Computed values

Mg2RuGa3 (space group R-3m), -2% biaxial strain in the (0001) plane; DFT-LDA; density of states within about 0.2 eV of the Fermi level 0.375 states/eV per atom
CdCuZn2Se4 (space group I-42m, #121), same cell size and shape as MgCuZn2Se4; r²SCAN; density of states within about 0.2 eV of the Fermi level 0.579 states/eV per atom
PtPdNi5 (space group Imm2, #44); OFR2; density of states within about 0.2 eV of the Fermi level 1.366 states/eV per atom; spin polarisation near the Fermi level -72.95 %; largest spin moment on one atom 0.753 μB
MnCdSe2 (space group R-3m, #166), same cell size and shape as MnHgSe2; r²SCAN; density of states within about 0.2 eV of the Fermi level 0.303 states/eV per atom; mean Fermi velocity 4.336 10⁵ m/s; spin polarisation near the Fermi level 47.73 %; largest spin moment on one atom 3.507 μB